AgCuF8Ni2 (space group Cmmm, No. 65) | r2SCAN+U (remark: has imaginary modes; without LO-TO splitting) | maximum zone-center phonon frequency (no LO-TO splitting): 498 cm^-1
BaGaIn (space group P-6m2, No. 187) | r²SCAN | formation energy: -0.57 eV per atom
Cs2Sb2Sn2Te (space group C2/m, No. 12) | r2SCAN+rVV10 | wavelength of the reflectance dip: 590 nm | R_min at the reflectivity dip: 27 %
diiron boride (space group I4/mcm, No. 140) | PBEsol+DMFT | maximum PM-phase persistent d-shell moment: 0.872 μB | largest unscreened (instantaneous) d-shell local moment: 1.931 μB
Al6AuLa2Pt (space group P4mm, No. 99) | r²SCAN | formation energy: -0.82 eV per atom
As2Br2Rb5 (space group Cmce, No. 64) | r2SCAN+rVV10 | formation energy: -1.17 eV per atom
BiCrO6Po (space group P-31c, No. 163) | r²SCAN | unsigned on-site spin magnetic moment (Cr, w/ SOC): 2.07 μB
ZrTiO4 (space group P2/c), Zr vacancy | r2SCAN with HSE06 band edges | unpaired electron count at charge +4: 0.00 | unpaired electron count at charge +3: 1 | unpaired electron count at charge 0: 2 | unpaired electron count at charge -1: 1 | unpaired electron count at charge -2: 0.00 | unpaired electron count at charge -4: 0.00
CHf2N4 (space group P-3m1, No. 164) | r²SCAN | orientation-averaged linear CTE (100 K): 4.1 10⁻⁶/K | orientation-averaged linear CTE (200 K): 6.2 10⁻⁶/K | orientation-averaged linear CTE (300 K): 7.1 10⁻⁶/K | orientation-averaged linear CTE (400 K): 7.7 10⁻⁶/K | orientation-averaged linear CTE (500 K): 8.0 10⁻⁶/K | orientation-averaged linear CTE (700 K): 8.3 10⁻⁶/K
CsO4OsRb (space group I-4, No. 82) | GGA-PBEsol | cell volume per atom: 26.3 Å3/atom
CrCuGa2Pt4 (space group P4/mmm, No. 123) | r2SCAN with spin–orbit coupling | mL(Pt) with spins along the c direction: -0.009 μB | platinum orbital moment m_orb for S ∥ a: -0.004 μB
AgO4PdRh (space group Imma, No. 74) | r²SCAN | single-axis rms displacement u_rms (Ag, 298 K): 0.105 Å | single-axis rms displacement u_rms (Pd, 298 K): 0.069 Å | single-axis rms displacement u_rms (Rh, 298 K): 0.069 Å | single-axis rms displacement u_rms (O, 298 K): 0.083 Å